Calculated properties

CaSeO4 in Cmce, at 300 K by r²SCAN => 50% quantile of the κ_L-weighted phonon frequency distribution 61 cm-1, 90% quantile of the κ_L-weighted phonon frequency distribution 172 cm-1
NiAu2F8 (nickel gold fluoride) in P2_1/c, 300 K by r2SCAN+U => 50% quantile of the κ_L-weighted phonon frequency distribution 34 cm-1, 90% quantile of the κ_L-weighted phonon frequency distribution 117 cm-1
In8As7P in F-43m, at 600 K by r2SCAN+rVV10 => 50% quantile of the κ_L-weighted phonon frequency distribution 31 cm-1, 90% quantile of the κ_L-weighted phonon frequency distribution 65 cm-1
BaNi2(AsO4)2 in R-3, 300 K by r2SCAN+U => 50% quantile of the κ_L-weighted phonon frequency distribution 56 cm-1, 90% quantile of the κ_L-weighted phonon frequency distribution 190 cm-1
LiNdP4N8 in Pnma, 300 K by r²SCAN => 50% quantile of the κ_L-weighted phonon frequency distribution 72 cm-1, 90% quantile of the κ_L-weighted phonon frequency distribution 277 cm-1
cubic barium metastannate in Pm-3m, 600 K by r²SCAN => 50% quantile of the κ_L-weighted phonon frequency distribution 90 cm-1, 90% quantile of the κ_L-weighted phonon frequency distribution 293 cm-1
intermetallic Rh2Al9 in P2_1/c, 300 K by r²SCAN => 50% quantile of the κ_L-weighted phonon frequency distribution 61 cm-1, 90% quantile of the κ_L-weighted phonon frequency distribution 143 cm-1
α-lanthanum scandium borate, 300 K by r²SCAN => 50% quantile of the κ_L-weighted phonon frequency distribution 90 cm-1, 90% quantile of the κ_L-weighted phonon frequency distribution 275 cm-1
PbMgF6 in R-3, at 300 K by r²SCAN => 50% quantile of the κ_L-weighted phonon frequency distribution 48 cm-1, 90% quantile of the κ_L-weighted phonon frequency distribution 134 cm-1
Na2PtC2 in P-3m1, at 600 K by r²SCAN => 50% quantile of the κ_L-weighted phonon frequency distribution 61 cm-1, 90% quantile of the κ_L-weighted phonon frequency distribution 589 cm-1
MnZr(BO3)2 in R-3, 600 K by r2SCAN+U => 50% quantile of the κ_L-weighted phonon frequency distribution 90 cm-1, 90% quantile of the κ_L-weighted phonon frequency distribution 256 cm-1
scheelite-type sodium rhenate(VII), 300 K by r²SCAN => 50% quantile of the κ_L-weighted phonon frequency distribution 45 cm-1
AlMoO3 (aluminum molybdenum oxide) in P2_1/m, 300 K by r2SCAN+U => 50% quantile of the κ_L-weighted phonon frequency distribution 76 cm-1, 90% quantile of the κ_L-weighted phonon frequency distribution 200 cm-1
NaBa3RuO6 (sodium barium ruthenium oxide) in R-3c, 300 K by r²SCAN => 50% quantile of the κ_L-weighted phonon frequency distribution 47 cm-1, 90% quantile of the κ_L-weighted phonon frequency distribution 141 cm-1
In2AlSb3 in I-4m2, at 600 K by r2SCAN+rVV10 => 50% quantile of the κ_L-weighted phonon frequency distribution 29 cm-1, 90% quantile of the κ_L-weighted phonon frequency distribution 76 cm-1
Ho2O2Se in P-3m1, at 300 K by r²SCAN => 50% quantile of the κ_L-weighted phonon frequency distribution 84 cm-1, 90% quantile of the κ_L-weighted phonon frequency distribution 139 cm-1
ZnGaAlTe4 (zinc gallium aluminum telluride) in I-4, 300 K by r2SCAN+rVV10 => 50% quantile of the κ_L-weighted phonon frequency distribution 34 cm-1, 90% quantile of the κ_L-weighted phonon frequency distribution 69 cm-1
CuV2O6 (copper(II) metavanadate) in C2/c, 300 K by r²SCAN => 50% quantile of the κ_L-weighted phonon frequency distribution 82 cm-1
Ba2LuFeO6 (barium lutetium iron oxide) in Fm-3m, 300 K by r2SCAN+U => 50% quantile of the κ_L-weighted phonon frequency distribution 63 cm-1, 90% quantile of the κ_L-weighted phonon frequency distribution 191 cm-1
Mg3BN3 (magnesium boronitride) in P4/mmm, 300 K by r²SCAN => 50% quantile of the κ_L-weighted phonon frequency distribution 152 cm-1, 90% quantile of the κ_L-weighted phonon frequency distribution 328 cm-1
alpha-tristrontium phosphate, 300 K by r²SCAN => 50% quantile of the κ_L-weighted phonon frequency distribution 81 cm-1, 90% quantile of the κ_L-weighted phonon frequency distribution 212 cm-1
Cs3LaY2S6 (cesium lanthanum yttrium sulfide) in C2/m, 600 K by r2SCAN+rVV10 => 50% quantile of the κ_L-weighted phonon frequency distribution 39 cm-1, 90% quantile of the κ_L-weighted phonon frequency distribution 125 cm-1
NiCo2F6 (nickel cobalt fluoride) in P4_2/mnm, 300 K by r2SCAN+U => 50% quantile of the κ_L-weighted phonon frequency distribution 84 cm-1, 90% quantile of the κ_L-weighted phonon frequency distribution 205 cm-1
MnInAlS4 (manganese indium aluminum sulfide) in I-4, 600 K by r²SCAN => 50% quantile of the κ_L-weighted phonon frequency distribution 37 cm-1, 90% quantile of the κ_L-weighted phonon frequency distribution 83 cm-1